Computed values

K2Zr(NH2)6 (R-3c) was studied in DFT-r2SCAN, where its electron Fröhlich parameter αe equals 5.36, its Eb (electron polaron) equals 212 meV, its Fröhlich polaron coupling constant for holes equals 7.14 and its average LO phonon energy equals 36 meV.
high-temperature LaBO3 was studied in DFT-r2SCAN, where its electron Fröhlich parameter αe equals 5.94, its Fröhlich polaron coupling constant for holes equals 4.55, its hole polaron binding energy equals 271 meV and its average LO phonon energy equals 56 meV.
Within DFT-r2SCAN, La2Si2O7 (P21/c) is found to have an electron Fröhlich parameter αe of 2.92, an Eb (electron polaron) of 185 meV, a polaronic electron mass of 1.3 mₑ, a Fröhlich polaron coupling constant for holes of 5.84 and an average LO phonon energy of 61 meV.
Sr9As4S15 (R3m) was studied in r²SCAN+rVV10 and r²SCAN, where its electron Fröhlich parameter αe equals 1.88, its Eb (electron polaron) equals 59 meV, its polaronic electron mass equals 1.1 mₑ, its Fröhlich polaron coupling constant for holes equals 3.51, its hole polaron binding energy equals 114 meV and its effective mass of the hole polaron equals 6.7 mₑ.
AlLi3GeO5 (Pna2_1) was studied in DFT-r2SCAN, where its electron Fröhlich parameter αe equals 1.79, its Eb (electron polaron) equals 160 meV, its polaronic electron mass equals 0.72 mₑ and its average LO phonon energy equals 87 meV.
Sr3LaC2N4F5 (Cm) was studied in DFT-r2SCAN, where its electron Fröhlich parameter αe equals 8.05, its Fröhlich polaron coupling constant for holes equals 7.50 and its average LO phonon energy equals 45 meV.
Sr3GeO5 (P4/ncc) was studied in DFT-r2SCAN, where its electron Fröhlich parameter αe equals 2.38, its Eb (electron polaron) equals 128 meV, its polaronic electron mass equals 0.65 mₑ and its average LO phonon energy equals 52 meV.
Within r²SCAN+rVV10 and r²SCAN, CuYSrTe3 (Cmcm) is found to have an electron Fröhlich parameter αe of 1.33, an Eb (electron polaron) of 25 meV, a polaronic electron mass of 0.74 mₑ, a Fröhlich polaron coupling constant for holes of 1.17, a hole polaron binding energy of 22 meV and an effective mass of the hole polaron of 0.61 mₑ.
Within r²SCAN+rVV10 and r²SCAN, AlSr2GeAs (P2_1/m) is found to have an electron Fröhlich parameter αe of 0.635, an Eb (electron polaron) of 13 meV, a polaronic electron mass of 0.46 mₑ, a Fröhlich polaron coupling constant for holes of 0.545, a hole polaron binding energy of 11 meV and an effective mass of the hole polaron of 0.25 mₑ.
SnAg2BaSeS3 (P1) was studied in r²SCAN+rVV10 and r²SCAN, where its electron Fröhlich parameter αe equals 1.05, its Eb (electron polaron) equals 23 meV, its polaronic electron mass equals 0.35 mₑ, its Fröhlich polaron coupling constant for holes equals 1.29, its hole polaron binding energy equals 28 meV and its effective mass of the hole polaron equals 0.55 mₑ.
AlN (R3m) was studied in DFT-r2SCAN, where its electron Fröhlich parameter αe equals 0.853, its Eb (electron polaron) equals 97 meV, its polaronic electron mass equals 0.56 mₑ, its Fröhlich polaron coupling constant for holes equals 2.00 and its hole polaron binding energy equals 232 meV.
RbCdBr3 (Pnma) was studied in r²SCAN+rVV10 and r²SCAN, where its electron Fröhlich parameter αe equals 2.55, its Eb (electron polaron) equals 46 meV, its polaronic electron mass equals 0.57 mₑ and its average LO phonon energy equals 17 meV.
Zn2CaTeO6 (R3) was studied in DFT-r2SCAN, where its electron Fröhlich parameter αe equals 1.84, its Eb (electron polaron) equals 106 meV, its polaronic electron mass equals 0.48 mₑ, its Fröhlich polaron coupling constant for holes equals 6.99 and its average LO phonon energy equals 56 meV.
Mg2In2Se5 (P-3m1) was studied in r²SCAN+rVV10 and r²SCAN, where its electron Fröhlich parameter αe equals 0.668, its Eb (electron polaron) equals 18 meV, its polaronic electron mass equals 0.16 mₑ and its average LO phonon energy equals 26 meV.
As2Te2Se (R-3m) was studied in r²SCAN+rVV10 and r²SCAN, where its electron Fröhlich parameter αe equals 0.221, its Eb (electron polaron) equals 4.1 meV, its polaronic electron mass equals 0.11 mₑ, its Fröhlich polaron coupling constant for holes equals 0.368, its hole polaron binding energy equals 7.1 meV and its effective mass of the hole polaron equals 0.29 mₑ.
Within r²SCAN+U, Sc2Ni2O7 (Fd-3m) is found to have an electron Fröhlich parameter αe of 0.810, an Eb (electron polaron) of 41 meV, a polaronic electron mass of 1.1 mₑ, a Fröhlich polaron coupling constant for holes of 0.974, a hole polaron binding energy of 49 meV and an effective mass of the hole polaron of 1.6 mₑ.
TiNa4O4 (P-1) was studied in DFT-r2SCAN, where its electron Fröhlich parameter αe equals 2.69, its Eb (electron polaron) equals 158 meV, its polaronic electron mass equals 1.1 mₑ and its average LO phonon energy equals 56 meV.
CuYBaTe2S (Cmcm) was studied in r²SCAN+rVV10 and r²SCAN, where its electron Fröhlich parameter αe equals 0.965, its Eb (electron polaron) equals 23 meV, its polaronic electron mass equals 0.51 mₑ, its Fröhlich polaron coupling constant for holes equals 1.05, its hole polaron binding energy equals 25 meV and its effective mass of the hole polaron equals 0.55 mₑ.
Nb2P4O15 (P2_1) was studied in DFT-r2SCAN, where its electron Fröhlich parameter αe equals 7.08 and its average LO phonon energy equals 80 meV.
CaBaAs2O7 (P-1) was studied in DFT-r2SCAN, where its electron Fröhlich parameter αe equals 3.13, its Eb (electron polaron) equals 140 meV, its polaronic electron mass equals 0.97 mₑ, its Fröhlich polaron coupling constant for holes equals 13.3 and its average LO phonon energy equals 43 meV.
K3SiTe3 (C2/m) was studied in r²SCAN+rVV10 and r²SCAN, where its electron Fröhlich parameter αe equals 1.99, its Eb (electron polaron) equals 34 meV, its polaronic electron mass equals 0.81 mₑ, its Fröhlich polaron coupling constant for holes equals 2.60, its hole polaron binding energy equals 45 meV and its effective mass of the hole polaron equals 1.6 mₑ.
SnS2 (R-3m) was studied in r²SCAN+rVV10 and r²SCAN, where its electron Fröhlich parameter αe equals 1.22, its Eb (electron polaron) equals 45 meV, its polaronic electron mass equals 0.68 mₑ and its average LO phonon energy equals 37 meV.
Within DFT-r2SCAN, BaB4O7 (Pmn2_1) is found to have an electron Fröhlich parameter αe of 4.04, an Eb (electron polaron) of 364 meV, a polaronic electron mass of 6.2 mₑ, a Fröhlich polaron coupling constant for holes of 7.62 and an average LO phonon energy of 85 meV.
BiLi6KO6 (R-3m) was studied in DFT-r2SCAN, where its electron Fröhlich parameter αe equals 2.24, its Eb (electron polaron) equals 135 meV, its polaronic electron mass equals 0.85 mₑ and its average LO phonon energy equals 59 meV.